Calculated properties

Formula; Space group; Theory; Volume per atom [Å³ per atom]
Ba₅SrIn₃; P6₃/mcm; r2SCAN; 42.4